Computed values

monoclinic Y4Pd2InGe4 (yttrium palladium indium germanide) [C2/m] (gap: HSE06) was studied in Meep, on r²SCAN, where its mask's best-focus shift between two pitches equals 8.4 nm and its dense-line contrast of the mask equals 94.6 %. Within an index that was given by hand, tetragonal PtSc2O4 (platinum scandium oxide) [I4/mmm] (gap: HSE06) (remark: with an index that was given by hand) is found to have a mask's best-focus shift between two pitches of 10.2 nm, a thickness for OD 3 at 193 nm of 74 nm, a dense-line contrast of the mask of 99.9 %, a Re(ñ) of the film at 193 nm of 4.30 and a film k at 193 nm of 1.28.